Calculated properties

MoO3 (Cm) by r2SCAN+rVV10 -> net moment per formula unit 0.00 μB
Rb7TlCrMo7Sb8O48 (Cm) by r2SCAN -> net moment per formula unit 0.00 μB
Zn$_{4}$SeS$_{3}$ (Pmn2$_{1}$, #31) by HSEsol -> net moment per formula unit 0.00 μB
RaCuO2 (P42/mmc) by r2SCAN+U -> net moment per formula unit 0.00 μB
Li7PH4 (I4/mmm) by r2SCAN -> net moment per formula unit 0.00 μB
Sr3AsBr3 (Pm-3m, no. 221) by r2SCAN -> net moment per formula unit 0.00 μB
Ag$_{3}$PbBr$_{2}$F$_{6}$ (C2/m, #12) by r2SCAN -> net moment per formula unit 0.83 μB
Ag$_{3}$SnI$_{2}$F$_{6}$ (C2/m, #12) by r2SCAN -> net moment per formula unit 0.58 μB
CoTi$_{2}$O$_{4}$ (Fd$\bar{3}$m, #227) by optB88-vdW (remark: another spin order may be lower) -> net moment per formula unit 1.22 μB
FrOsF$_{6}$ (R$\bar{3}$m, #166) by MS-B86bl (remark: other calculations of this phase find no net moment) -> net moment per formula unit 3.00 μB
NaV$_{2}$HSe$_{2}$ (C2/m, #12) by HSE06 -> net moment per formula unit 0.00 μB
Mg$_{2}$MnO$_{3}$ (Immm, #71) by r2SCAN+U -> net moment per formula unit 0.00 μB
LaWN$_{3}$ (Pna2$_{1}$, #33) by r2SCAN+rVV10 -> net moment per formula unit 0.00 μB
EuThPd$_{2}$ (P2$_{1}$/m, #11) by r2SCAN -> net moment per formula unit 0.00 μB
antiperovskite Ca$_{3}$GeN by PBE -> net moment per formula unit 0.00 μB
rutile TiO2 (P42/mnm) by HSE06+D3 -> net moment per formula unit 0.00 μB